Ni₆Pd₈In (Fmmm, No. 69), double counting: fixed, kelvin: 600 by PBEsol+DMFT at 600 K with a fixed double counting, paramagnetic → charge gap of the paramagnetic DMFT solution 0.0 eV, largest PM-state long-lived site magnetic moment along one axis calculated with DMFT 0.60 μ_B, maximum DMFT instantaneous local moment √⟨m_z²⟩ 1.06 μ_B
Ti₂Cu₃Al (P6₃/mmc, No. 194) by r2SCAN → ε2^inter(0.5 eV) 71, ε2^inter(0.75 eV) 59, ε2^inter(1 eV) 42, ε2^inter(1.25 eV) 33, ε2^inter(1.5 eV) 25, ε2^inter(2 eV) 18
rhodium bromide (RhBr₃) (C2/m, No. 12) by r2SCAN+rVV10 → ΔE_hull 0.0 meV/atom, cohesive energy 3.13 eV/atom, density ρ 5.50 g cm⁻³; vs expt.: density = 5.56 g/cm³ (monoclinic)
InGeTe₂ (R3̄m, No. 166) by PET-OMat-S (machine-learned potential) → lowest zone-centre optic mode frequency (negative when imaginary) 52.03 cm^-1
TlCu₄Se₃ (P4/mmm, No. 123) by Eliashberg theory (on r2SCAN's linear response, with PBEsol's spin-orbit correction) → electronic heat capacity coefficient calculated with r2SCAN, after any correction for spin-orbit interaction 8.98 mJ/(mol K²), Tc (anisotropic Eliashberg, r2SCAN, any SOC correction included) 0.0 K, EPC constant λ 0.29, superconducting critical temperature Tc from the isotropic Eliashberg equations 0.0 K, λ × mean-squared phonon energy from r2SCAN (SOC correction included, if any) 38 meV², Allen-Dynes logarithmic average frequency ωln (r2SCAN, any SOC correction included) 7.9 meV
HfZrCTe (P6̄m2, No. 187) by r2SCAN → bare conduction-electron plasma energy Ep 3.34 eV, minimum unscreened plasma energy over polarizations 2.89 eV, first (lowest) plasmon energy 19.07 eV, percentage of solar radiation absorbed by an opaque slab 50 %, luminous transmittance of a 10 nm thick film 39 %, spectral width of the hyperbolic regime 0.00 eV
Pmc21 ScAlN2(100) [wurtzite (11-20)] on Fd-3m MgAl2O4(111) by r2SCAN+rVV10 with HSE06 band edges → VBO (ScAlN₂ relative to MgAl₂O₄) 4.21 eV, CBO (ScAlN₂ relative to MgAl₂O₄) 1.15 eV
Rb8Fe2O7 (P21/c) by r2SCAN+U → 44 component of the elastic stiffness tensor in Voigt notation 14.3 GPa, 55 component of the elastic stiffness tensor in Voigt notation 13.7 GPa, 66 component of the elastic stiffness tensor in Voigt notation 15.6 GPa, 15 component of the elastic stiffness tensor in Voigt notation 2.8 GPa, 25 component of the elastic stiffness tensor in Voigt notation -0.5 GPa, 35 component of the elastic stiffness tensor in Voigt notation 1.2 GPa
disodium hexahydroxoplatinate (Na₂Pt(OH)₆) (P3̄, No. 147) by r2SCAN+rVV10 → energy of exfoliation 35.0 meV Å⁻²
BaTcO3 (Pm-3m) by r2SCAN → density ρ 7.14 g cm⁻³, energy relative to competing phases -69 meV/atom, cohesive energy 5.78 eV/atom
Mn₂CrGeN (I4/mcm, No. 140) by PBEsol+DMFT → largest paramagnetic-state d-shell local moment at long times 1.175 μ_B, largest instantaneous d-shell magnetic moment 2.268 μ_B, quasiparticle mass renormalisation 2.675
Cr2SnGeO8 (C2/m) by HSE06 → calculated lowest direct bandgap 1.75 eV, calculated band gap including spin-orbit coupling 1.75 eV
Hg₂Pt₃SnS₆ (P3̄m1, No. 164) by r2SCAN → average volume per atom 21 Å^3/atom
Ag₃OsBr₈ (C222, No. 21) by HSE06 → calculated E_gap 0.0 eV
La₂Sn₅Ge (I4mm, No. 107) by r2SCAN → real part of the dielectric constant at a wavelength of 633 nm -11, imaginary relative permittivity (2nk) at 633 nm 25
BaAg₂GeSe₂S₂ (C2, No. 5) by r2SCAN+rVV10 → shortest Ge–S distance 2.22 Å, shortest Ge–Se distance 2.36 Å, shortest Ag–S distance 2.52 Å, shortest Ag–Se distance 2.55 Å, shortest Ba–S distance 3.29 Å